PdPtCuGa (Pmmm) by r²SCAN => energy above hull (E_hull) 18 meV atom⁻¹, cohesive energy 4.63 eV atom⁻¹, DOS at EF 0.17 per eV per atom, unenhanced Sommerfeld coefficient γ 1.56 mJ/(mol K²), crystal density 13.04 g/cc, formation energy per atom including spin-orbit coupling -0.487 eV atom⁻¹